| Crystal | Symmetry | Functional | Result |
|---|---|---|---|
| rhombohedral EuSn2P2 | R-3m | r2SCAN+rVV10 | resistivity times mean free path along worst axis 349 ×10⁻¹⁶ Ω m²; spin polarisation of current 68 % |
| tetragonal Ir5Zn | P4/mmm | DFT (r2SCAN) | resistivity times mean free path along worst axis 9.72 ×10⁻¹⁶ Ω m² |
| NiCrTe4 | P2/m | r2SCAN+rVV10 | resistivity times mean free path along worst axis 48.7 ×10⁻¹⁶ Ω m² |
| tetragonal ordered YMg0.5Zn0.5 | P4/mmm | DFT (r2SCAN) | resistivity times mean free path along worst axis 20.7 ×10⁻¹⁶ Ω m²; spin polarisation of current -7 % |